Ag6Zn2Si (Imm2) / r2SCAN meta-GGA / mean atomic volume: 16.2 Å3/atom
ordered Ge1.5Si0.5C (Cm), under 7.5 GPa pressure / GFN1-xTB (tight binding) / mean atomic volume: 15.0 Å3/atom
Lu3Bi2SbO6 (C2/m) / optPBE-vdW / mean atomic volume: 17.9 Å3/atom
CuGa2AsS2 (I-4m2) / DFT (PBEsol) / mean atomic volume: 19.7 Å3/atom